DFT results

- C<sub>12</sub>H<sub>16</sub>NiO<sub>2</sub>S<sub>8</sub> (space group P-1, no. 2): GW (G0W0 from PBEsol) calculated direct gap E<sub>g</sub>,dir 1.725 eV